At the GGA-PBEsol level, ordered Ga0.75Al0.25As (space group P3m1, #156) shows a conventional cell volume of 182.1 Å³ and a number of atoms in the cell of 8.
At the r²SCAN level, FeCoNi2 (space group P4/mmm) shows a conventional cell volume of 43.64 Å³ and a number of formula units Z of 1.
At the r²SCAN level, Al2InP3 (space group P6322, #182) shows a conventional cell volume (Z = 2) of 214.0 Å³.
According to revPBE+D3(BJ), NaAu2 (space group Fd-3m) has a conventional cell volume of 470.1 Å³, a number of formula units Z of 8 and a volume per atom of 19.59 Å³.
At the PET-OMat-S (machine-learned potential) level, HfWAlC (space group P-6m2, #187) shows a conventional cell volume of 118.2 Å³, a number of formula units Z of 2 and a volume per atom of 14.78 Å³.
At the r²SCAN level, Zr2WCr2Mo (space group C2/m, #12) shows a conventional cell volume of 200.2 Å³ and a number of formula units Z of 2.
At the GGA-PBEsol level, LaY2LuO6 (space group Pm) shows a conventional cell volume of 137.5 Å³ and a number of atoms in the cell of 10.
At the HSE level, MgYScPd3 (space group I4/mmm, #139) shows a conventional cell volume (24 atoms) of 446.5 Å³.
According to MACE-MPA-0 (machine-learned potential), La2LuAl3O9 (space group Cmmm) has a conventional cell volume of 320.4 Å³ and a number of formula units Z of 2.
According to HSE06+D3, CNH6F (space group R3m) has a conventional cell volume (hexagonal axes, 27 atoms) of 220.5 Å³ and a volume per atom of 8.166 Å³.
According to r²SCAN+SOC, HgTlCl (space group P4/nmm) has a conventional cell volume of 178.2 Å³ and a number of formula units Z of 2.
According to GGA-PBEsol, Sn4S3Se (space group Cmmm) has a conventional cell volume (16 atoms) of 388.6 Å³.
At the MS-B86bl level, AuInSn (space group P42/mmc) shows a conventional cell volume of 145.5 Å³, a number of formula units Z of 2 and a volume per atom of 24.25 Å³.
At the r²SCAN+rVV10 level, GeTe (space group Pnma) shows a conventional cell volume of 226.7 Å³ and a number of formula units Z of 4.
According to GGA-PBEsol, BiSb3Te6 (space group C2) has a conventional cell volume of 620.5 Å³ and a number of atoms in the cell of 20.
At the HSE level, Y7Ni2Se2 (space group Imm2, #44) shows a conventional cell volume of 544.7 Å³ and a number of atoms in the cell of 22.